Calculations on triiron silicide (Fe3Si) in Pm-3m, #221 with r2SCAN yield an interband ε2 (3 eV) of 11 and an interband ε2 (5 eV) of 8.6.

With r2SCAN, we obtain for Y2CoB10 in Pbam, #55 an interband ε2 (0.5 eV) of 13, an interband ε2 (0.75 eV) of 13, an interband ε2 (1 eV) of 14, an interband ε2 (1.25 eV) of 9.5, an interband ε2 (1.5 eV) of 9.0 and an interband ε2 (2 eV) of 11.

Calculations on CaSnGe in P3m1, #156 with r2SCAN yield an interband ε2 (0.5 eV) of 0.63, an interband ε2 (0.75 eV) of 5.0, an interband ε2 (1 eV) of 6.9, an interband ε2 (1.25 eV) of 9.8, an interband ε2 (1.5 eV) of 8.9 and an interband ε2 (2 eV) of 14.

Calculations on ordered Rh2As0.5P0.5 in R-3m, #166 with r2SCAN yield an interband ε2 (0.5 eV) of 27, an interband ε2 (0.75 eV) of 14, an interband ε2 (1 eV) of 14, an interband ε2 (1.25 eV) of 15, an interband ε2 (1.5 eV) of 14 and an interband ε2 (2 eV) of 16.

With r2SCAN, we obtain for Cr4AlSi in P4/mmm, #123 an interband ε2 (0.5 eV) of 39, an interband ε2 (0.75 eV) of 22, an interband ε2 (1 eV) of 21, an interband ε2 (1.25 eV) of 23, an interband ε2 (1.5 eV) of 22 and an interband ε2 (2 eV) of 23.

With r2SCAN, we obtain for Ca2AuZn3Al4 in P-4m2, #115 an interband ε2 (0.5 eV) of 61, an interband ε2 (0.75 eV) of 32, an interband ε2 (1 eV) of 20, an interband ε2 (1.25 eV) of 14, an interband ε2 (1.5 eV) of 14 and an interband ε2 (2 eV) of 18.

Calculations on Ta2Rh2Pt in C2/m, #12 with r2SCAN yield an interband ε2 (3 eV) of 22 and an interband ε2 (5 eV) of 12.

Calculations on Pd4Cu3Al2 in P-3m1, #164 with r2SCAN yield an interband ε2 (0.5 eV) of 57, an interband ε2 (0.75 eV) of 50, an interband ε2 (1 eV) of 47, an interband ε2 (1.25 eV) of 30, an interband ε2 (1.5 eV) of 16 and an interband ε2 (2 eV) of 10.

Calculations on Ca2In6Sn in P-3m1, #164 with r2SCAN yield an interband ε2 (3 eV) of 12 and an interband ε2 (5 eV) of 3.4.

Calculations on Gd2Ni7 in R-3m, #166 with r2SCAN yield an interband ε2 (3 eV) of 13 and an interband ε2 (5 eV) of 7.4.

With r2SCAN, we obtain for Sr2Ni3PtSn4 in P-4m2, #115 an interband ε2 (0.5 eV) of 85, an interband ε2 (0.75 eV) of 52, an interband ε2 (1 eV) of 28, an interband ε2 (1.25 eV) of 19, an interband ε2 (1.5 eV) of 16 and an interband ε2 (2 eV) of 10.

Calculations on Nb5RuIr4 in P4/mmm with r2SCAN yield an interband ε2 (0.5 eV) of 75, an interband ε2 (0.75 eV) of 34, an interband ε2 (1 eV) of 17, an interband ε2 (1.25 eV) of 9.9, an interband ε2 (1.5 eV) of 9.8 and an interband ε2 (2 eV) of 26.

Calculations on Sc2IrPtAl4 in Amm2 with r2SCAN yield an interband ε2 (0.5 eV) of 42, an interband ε2 (0.75 eV) of 34, an interband ε2 (1 eV) of 30, an interband ε2 (1.25 eV) of 25, an interband ε2 (1.5 eV) of 27 and an interband ε2 (2 eV) of 17.

With r2SCAN, we obtain for SrIr4Zn8 in I4/mmm, #139 an interband ε2 (3 eV) of 10 and an interband ε2 (5 eV) of 7.9.

Calculations on HfCoRhSn in F-43m, #216 with r2SCAN yield an interband ε2 (0.5 eV) of 0.02, an interband ε2 (0.75 eV) of 3.0, an interband ε2 (1 eV) of 11, an interband ε2 (1.25 eV) of 9.7, an interband ε2 (1.5 eV) of 15 and an interband ε2 (2 eV) of 20.

Calculations on La3Ga2Al in P4/mmm with r2SCAN yield an interband ε2 (0.5 eV) of 6.6, an interband ε2 (0.75 eV) of 24, an interband ε2 (1 eV) of 44, an interband ε2 (1.25 eV) of 55, an interband ε2 (1.5 eV) of 44 and an interband ε2 (2 eV) of 22.

Calculations on CaMg3Zn4 in Pmma, #51 with r2SCAN yield an interband ε2 (0.5 eV) of 148, an interband ε2 (0.75 eV) of 76, an interband ε2 (1 eV) of 48, an interband ε2 (1.25 eV) of 32, an interband ε2 (1.5 eV) of 24 and an interband ε2 (2 eV) of 15.

Calculations on Pd12In3Bi in P4/mmm with r2SCAN yield an interband ε2 (3 eV) of 11 and an interband ε2 (5 eV) of 5.2.

With r2SCAN, we obtain for RhPd4Al5 in P4/mmm, #123 an interband ε2 (0.5 eV) of 54, an interband ε2 (0.75 eV) of 22, an interband ε2 (1 eV) of 14, an interband ε2 (1.25 eV) of 6.3, an interband ε2 (1.5 eV) of 3.9 and an interband ε2 (2 eV) of 3.4.

With r2SCAN, we obtain for Nb3V3Ir2 in Pmm2, #25 an interband ε2 (3 eV) of 18 and an interband ε2 (5 eV) of 13.

Calculations on Tm2Ni2Sn in P4/mbm with r2SCAN yield an interband ε2 (0.5 eV) of 51, an interband ε2 (0.75 eV) of 59, an interband ε2 (1 eV) of 31, an interband ε2 (1.25 eV) of 27, an interband ε2 (1.5 eV) of 26 and an interband ε2 (2 eV) of 19.

With r2SCAN, we obtain for TaPtSi in Pnma, #62 an interband ε2 (0.5 eV) of 53, an interband ε2 (0.75 eV) of 23, an interband ε2 (1 eV) of 20, an interband ε2 (1.25 eV) of 18, an interband ε2 (1.5 eV) of 23 and an interband ε2 (2 eV) of 19.

With r2SCAN, we obtain for Rh3Al in I4/mmm, #139 an interband ε2 (0.5 eV) of 90, an interband ε2 (0.75 eV) of 67, an interband ε2 (1 eV) of 60, an interband ε2 (1.25 eV) of 50, an interband ε2 (1.5 eV) of 50 and an interband ε2 (2 eV) of 34.

With r2SCAN, we obtain for BaPt2Si4 in I4/mmm, #139 an interband ε2 (3 eV) of 8.1 and an interband ε2 (5 eV) of 6.8.